compound & symmetry & theory & result \\
\hline
niobium pentabromide & C2/m & r²SCAN+D4 & conventional cell volume (Z = 4) 763.0 Å³ \\
Sr-Al compound Sr$_{2}$Al$_{3}$ & Fdd2 & optB88-vdW & cell volume V (Z = 8) 1121 Å³; volume per atom 28.03 Å³ \\
lanthanum copper oxide (La$_{2}$Cu$_{2}$O$_{5}$) & Pbam & r²SCAN & volume of the unit cell 223.4 Å³; number of formula units Z 2; volume per atom 12.41 Å³ \\
Te$_{2}$Se & P6$_{3}$mc & r²SCAN+D3(BJ) & unit cell volume 182.2 Å³; number of atoms in the cell 6 \\
cadmium tin sulfide (CdSnS$_{2}$) & Amm2 & r²SCAN+rVV10 & conventional cell volume 180.6 Å³; number of atoms in the cell 8 \\
V$_{4}$GaGeC$_{2}$ & P-6m2 & PET-MAD-S 1.6 (machine-learned potential) & unit cell volume (8 atoms) 94.52 Å³ \\
scandium beryllium carbide (Sc$_{2}$Be$_{3}$C$_{3}$) & P3m1 & r²SCAN & conventional cell volume 76.64 Å³; number of atoms in the cell 8 \\
beryllium lead zinc sulfide (BePbZn$_{2}$S$_{4}$) & I-42m & PET-OMat-S (machine-learned potential) & volume of the conventional unit cell 340.7 Å³; number of formula units Z 2 \\
B2 ScCu & Pm-3m & optB86b-vdW & volume of the conventional unit cell 33.73 Å³; number of formula units Z 1 \\
strontium protactinium oxide (Sr$_{2}$PaO$_{4}$) & Pbam & r²SCAN & unit cell volume (Z = 2) 231.8 Å³; volume per atom 16.56 Å³ \\
Sc$_{8}$BiSbTe$_{6}$ & Fmm2 & PET-OMat-S (machine-learned potential) & unit-cell volume (64 atoms) 1682 Å³; volume per atom 26.28 Å³ \\
calcium manganese oxide (Ca$_{2}$Mn$_{3}$O$_{8}$) & C2/m & CHGNet 0.3.0 (machine-learned potential) & volume of the conventional unit cell 314.2 Å³; number of formula units Z 2 \\
CdZn$_{4}$STe$_{4}$ & Imm2 & GGA-PBEsol & unit cell volume 542.4 Å³; number of formula units Z 2 \\
lithium chromium oxide & Fd-3m & HSE & conventional cell volume 553.6 Å³; number of formula units Z 16 \\
barium rhodium phosphide (BaRhP) & P2$_{1}$3 & r²SCAN & cell volume 274.7 Å³; number of formula units Z 4 \\
V3Co2NiSi3 & P3m1 & GGA-PBE & unit-cell volume (9 atoms) 122.2 Å³; volume per atom 13.58 Å³ \\
lead magnesium titanium oxide (PbMgTi$_{2}$O$_{6}$) & R-3 & r²SCAN+rVV10 & unit cell volume (hexagonal axes, Z = 6) 767.4 Å³ \\
Li3AgH4Se4 & P2 & r²SCAN & cell volume 224.6 Å³; number of formula units Z 1; volume per atom 18.72 Å³ \\
CdHgZn3S5 & R3m & LDA & conventional cell volume (hexagonal axes) 626.9 Å³; number of atoms in the cell 30 \\
vanadium tungsten nitride (VWN$_{2}$) & P-6m2 & GGA-PBEsol & cell volume V 111.3 Å³; number of atoms in the cell 12 \\
CdIn$_{2}$SiAs$_{4}$ & I-42m & vdW-DF3-opt2 & unit-cell volume (16 atoms) 425.7 Å³ \\
In4AlP3As2 & I-4m2 & PET-OMAD-S (machine-learned potential) & volume of the conventional unit cell 508.3 Å³; number of atoms in the cell 20; volume per atom 25.42 Å³ \\
lithium cobalt sulfide (LiCo$_{2}$S$_{2}$) & P4mm & r²SCAN & unit cell volume 80.50 Å³; number of atoms in the cell 5; volume per atom 16.10 Å³ \\
Li-Pd-Cu compound LiPd$_{2}$Cu$_{2}$ & I4/mmm & r²SCAN & cell volume V (10 atoms) 127.8 Å³ \\